Computed values

RbCu2S2 in I4/m was studied in r2SCAN, where its density equals 4.23 g/cm³, its energy above competing phases equals 73 meV/atom, its cohesive energy equals 3.52 eV/atom and its states at Fermi level equals 0.65 per eV per atom.
Within r2SCAN+rVV10, Na2PdAs2 in P2_1/c is found to have a net magnetic moment of 0.00 μB per atom.
Within r2SCAN, bcc vanadium metal is found to have a density of states within about 0.4 eV of the Fermi level of 1.579 states/eV per atom.
Within r2SCAN, LiHoAl2 in Fm-3m is found to have a volume of 19.8 Å³ per atom.
Within r2SCAN, Bi substituting for Se in CdBeSeTe in P3m1 (1 in 9) is found to have a largest spin moment on one atom of 0.119 μB.
TlLa2CuSe4 in Cmcm (temperature: 300) was studied in r2SCAN+rVV10, where its share of the heat-carrying phonons' scattering that is by four-phonon collisions at 300 K by the Boltzmann equation in r2SCAN equals 27 % and its free path beyond which half of the heat is carried at 300 K by the Boltzmann equation in r2SCAN equals 2.2 nm.
Within PBE+D3(BJ), a 2D sheet of Sn5ZnO6 in Pmm2 (layer count 1) is found to have a cleavage energy of 0.44 J/m².
ThOCl in P4/nmm was studied in r2SCAN (remark: the magnetic order is undecided), where its largest atomic moment equals 0.06 μB, its magnetisation equals 0.03 T, its size of the spin polarisation at Fermi level equals 1 % and its lead of parallel spins over the best other order equals 1 meV per magnetic atom.
Within PET-OMat-S (machine-learned potential), InCrO3 in R3c is found to have a shear modulus (Hill average) of 85.74 GPa, a Young's modulus (Hill average) of 219.8 GPa, an elastic constant C11 of 305.9 GPa, an elastic constant C12 of 129.8 GPa, an elastic constant C13 of 109.1 GPa and an elastic constant C33 of 225.7 GPa.
SrRhAs in P2_13 was studied in r2SCAN+rVV10, where its formation energy equals -0.99 eV per atom.
Pb2Nd2O7 in Fd-3m was studied in r2SCAN (remark: 4f levels left out), where its calculated band gap equals 1.44 eV.
K3NaBe2F8 in P-3m1 was studied in PBE, where its formation energy equals -3.06 eV per atom.